Calculated properties

Q: What does r²SCAN give for Y₃Ge₇ (Cmmm)?
A: The volume of the conventional unit cell (Z = 2) is 413.8 Å³.

Q: What does PBEsol give for PbCdSn₂Se₄ (Pmmm)?
A: The volume of the conventional unit cell is 206.3 Å³ and the number of atoms in the cell is 8.

Q: What does PBEsol give for LaMn2GeSi (I4mm)?
A: The volume of the conventional unit cell is 169.4 Å³ and the number of atoms in the cell is 10.

Q: What does GFN1-xTB (tight binding) give for Ga₂AlBAs₄ (Pm)?
A: The volume of the conventional unit cell is 162.5 Å³ and the number of atoms in the cell is 8.

Task: estimate the LDA result for L12 Mn₃Ge (Pm3̄m).
Answer: volume of the conventional unit cell (4 atoms) 44.79 Å³ and volume per atom 11.20 Å³

Task: estimate the rev-vdW-DF2 result for NbCr2S6 (C2/m).
Answer: volume of the conventional unit cell (18 atoms) 318.2 Å³

Q: What does r²SCAN give for HoPdSb (Pnma)?
A: The volume of the conventional unit cell is 261.5 Å³ and the number of atoms in the cell is 12.

Task: estimate the MACE-MPA-0+D3(BJ) (machine-learned potential) result for Sc2InN3 (P4/mmm).
Answer: volume of the conventional unit cell 140.5 Å³ and number of formula units Z 2

Task: estimate the r²SCAN result for Ni₅Ge₂ (Cmmm).
Answer: volume of the conventional unit cell (28 atoms) 315.0 Å³

Q: What does PBE give for NbSe2F (Amm2)?
A: The volume of the conventional unit cell is 449.1 Å³, the number of atoms in the cell is 16 and the volume per atom is 28.07 Å³.

Q: What does r²SCAN give for IrGa2 (Pnma)?
A: The volume of the conventional unit cell (12 atoms) is 180.1 Å³.

Q: What does MACE-MPA-0 (machine-learned potential) give for wurtzite AlSb?
A: The volume of the conventional unit cell is 119.8 Å³, the number of atoms in the cell is 4 and the volume per atom is 29.94 Å³.